Computed values

r2SCAN gives monoclinic Sr2Sn3O8 (C2/m, no. 12) (temperature: 600 K) a 50% thermal conductivity accumulation frequency at 100 nm grain size of 69 cm-1 and a 90% thermal conductivity accumulation frequency at 100 nm grain size of 187 cm-1.
r²SCAN+rVV10 gives monoclinic Sc4Te5S (C2/m, no. 12) (temperature: 600 K) a 50% thermal conductivity accumulation frequency at 100 nm grain size of 47 cm-1 and a 90% thermal conductivity accumulation frequency at 100 nm grain size of 103 cm-1.
r²SCAN+rVV10 predicts that monoclinic MgGaAlTe2Se2 (C2, no. 5) (temperature: 600 K) has a 50% thermal conductivity accumulation frequency at 100 nm grain size of 42 cm-1 and a 90% thermal conductivity accumulation frequency at 100 nm grain size of 90 cm-1.
r²SCAN+rVV10 gives orthorhombic SbAsTe3 (Pnma, no. 62) (temperature: 300 K) a 50% thermal conductivity accumulation frequency at 100 nm grain size of 29 cm-1 and a 90% thermal conductivity accumulation frequency at 100 nm grain size of 127 cm-1.
r2SCAN gives KNaV2O6 (C2/c) (at 300 K) a 50% thermal conductivity accumulation frequency at 100 nm grain size of 77 cm-1 and a 90% thermal conductivity accumulation frequency at 100 nm grain size of 766 cm-1.
r²SCAN+rVV10 gives NiPt2Se6 (C2/m) (at 600 K) a 50% thermal conductivity accumulation frequency at 100 nm grain size of 64 cm-1 and a 90% thermal conductivity accumulation frequency at 100 nm grain size of 110 cm-1.
r2SCAN gives cubic MgZrIrIn (F-43m, no. 216) (temperature: 300 K) a 50% thermal conductivity accumulation frequency at 100 nm grain size of 67 cm-1 and a 90% thermal conductivity accumulation frequency at 100 nm grain size of 139 cm-1.
r2SCAN predicts that orthorhombic CrSi2 (Fddd, no. 70) (temperature: 300 K) has a 50% thermal conductivity accumulation frequency at 100 nm grain size of 220 cm-1 and a 90% thermal conductivity accumulation frequency at 100 nm grain size of 355 cm-1.
r2SCAN gives rhombohedral Cr4Se3S3 (R3, no. 146) (temperature: 600 K) a 50% thermal conductivity accumulation frequency at 100 nm grain size of 73 cm-1 and a 90% thermal conductivity accumulation frequency at 100 nm grain size of 139 cm-1.
r2SCAN gives Ba2Cu2P2Te2O13 (C2/c) (at 300 K) a 50% thermal conductivity accumulation frequency at 100 nm grain size of 44 cm-1 and a 90% thermal conductivity accumulation frequency at 100 nm grain size of 201 cm-1.
r²SCAN+rVV10 gives monoclinic K2ReI6 (P21/c, no. 14) (temperature: 300 K) a 50% thermal conductivity accumulation frequency at 100 nm grain size of 17 cm-1 and a 90% thermal conductivity accumulation frequency at 100 nm grain size of 82 cm-1.
r2SCAN gives CaGe(SO4)3 (R3c) (at 300 K) a 50% thermal conductivity accumulation frequency at 100 nm grain size of 54 cm-1.
r2SCAN predicts that trigonal Zn4MnS5 (P3m1, no. 156) (temperature: 300 K) has a 50% thermal conductivity accumulation frequency at 100 nm grain size of 70 cm-1 and a 90% thermal conductivity accumulation frequency at 100 nm grain size of 140 cm-1.
r2SCAN gives Be2Si2AsP3 (C2) (at 600 K) a 50% thermal conductivity accumulation frequency at 100 nm grain size of 118 cm-1 and a 90% thermal conductivity accumulation frequency at 100 nm grain size of 224 cm-1.
r²SCAN+U predicts that rhombohedral La7Mo7O30 (R-3, no. 148) (temperature: 600 K) has a 50% thermal conductivity accumulation frequency at 100 nm grain size of 48 cm-1 and a 90% thermal conductivity accumulation frequency at 100 nm grain size of 261 cm-1.
r2SCAN gives anhydrite II (CaSO4) (temperature: 600 K) a 90% thermal conductivity accumulation frequency at 100 nm grain size of 234 cm-1.
r2SCAN gives K2LiAlH6 (R-3m) (at 300 K) a 50% thermal conductivity accumulation frequency at 100 nm grain size of 71 cm-1 and a 90% thermal conductivity accumulation frequency at 100 nm grain size of 136 cm-1.
r²SCAN+U predicts that szomolnokite (FeSO4·H2O) (temperature: 300 K) has a 90% thermal conductivity accumulation frequency at 100 nm grain size of 209 cm-1.
r²SCAN+rVV10 predicts that monoclinic K2CaZrSe4 (P2/m, no. 10) (temperature: 300 K) has a 50% thermal conductivity accumulation frequency at 100 nm grain size of 70 cm-1 and a 90% thermal conductivity accumulation frequency at 100 nm grain size of 140 cm-1.
r2SCAN gives tetragonal InO (I4/mmm, no. 139) (temperature: 600 K) a 50% thermal conductivity accumulation frequency at 100 nm grain size of 68 cm-1 and a 90% thermal conductivity accumulation frequency at 100 nm grain size of 357 cm-1.
r2SCAN gives monoclinic Cu2MgSiSe3S (Cm, no. 8) (temperature: 300 K) a 50% thermal conductivity accumulation frequency at 100 nm grain size of 44 cm-1 and a 90% thermal conductivity accumulation frequency at 100 nm grain size of 106 cm-1.
r2SCAN gives orthorhombic NaYSiO4 (Pnma, no. 62) (temperature: 600 K) a 50% thermal conductivity accumulation frequency at 100 nm grain size of 85 cm-1 and a 90% thermal conductivity accumulation frequency at 100 nm grain size of 278 cm-1.
r²SCAN+U gives trigonal NiU2O6 (P321, no. 150) (temperature: 300 K) a 50% thermal conductivity accumulation frequency at 100 nm grain size of 58 cm-1 and a 90% thermal conductivity accumulation frequency at 100 nm grain size of 144 cm-1.
r2SCAN predicts that rhombohedral NaErS2 (R-3m, no. 166) (temperature: 300 K) has a 50% thermal conductivity accumulation frequency at 100 nm grain size of 79 cm-1 and a 90% thermal conductivity accumulation frequency at 100 nm grain size of 161 cm-1.
r2SCAN predicts that Cs2Al2Sb2O7 (P-3m1) (at 300 K) has a 50% thermal conductivity accumulation frequency at 100 nm grain size of 60 cm-1 and a 90% thermal conductivity accumulation frequency at 100 nm grain size of 239 cm-1.
r2SCAN gives trigonal La2O2Se (P-3m1, no. 164) (temperature: 300 K) a 50% thermal conductivity accumulation frequency at 100 nm grain size of 83 cm-1 and a 90% thermal conductivity accumulation frequency at 100 nm grain size of 133 cm-1.
r²SCAN+rVV10 gives cubic ZnMnCr4Te8 (F-43m, no. 216) (temperature: 600 K) a 50% thermal conductivity accumulation frequency at 100 nm grain size of 44 cm-1 and a 90% thermal conductivity accumulation frequency at 100 nm grain size of 84 cm-1.
r²SCAN+rVV10 gives monoclinic ZnInGeAs3 (Cm, no. 8) (temperature: 600 K) a 50% thermal conductivity accumulation frequency at 100 nm grain size of 54 cm-1 and a 90% thermal conductivity accumulation frequency at 100 nm grain size of 125 cm-1.
r²SCAN+rVV10 gives monoclinic AlSbSe4 (C2/m, no. 12) (temperature: 300 K) a 50% thermal conductivity accumulation frequency at 100 nm grain size of 63 cm-1 and a 90% thermal conductivity accumulation frequency at 100 nm grain size of 110 cm-1.
r²SCAN+rVV10 predicts that monoclinic Ba3Al2P4 (C2/c, no. 15) (temperature: 300 K) has a 50% thermal conductivity accumulation frequency at 100 nm grain size of 41 cm-1 and a 90% thermal conductivity accumulation frequency at 100 nm grain size of 187 cm-1.
r2SCAN gives tetragonal CuGa5Se8 (P-42m, no. 111) (temperature: 300 K) a 50% thermal conductivity accumulation frequency at 100 nm grain size of 49 cm-1 and a 90% thermal conductivity accumulation frequency at 100 nm grain size of 92 cm-1.
r²SCAN+rVV10 gives orthorhombic BaAsF (Cmcm, no. 63) (temperature: 300 K) a 50% thermal conductivity accumulation frequency at 100 nm grain size of 62 cm-1 and a 90% thermal conductivity accumulation frequency at 100 nm grain size of 169 cm-1.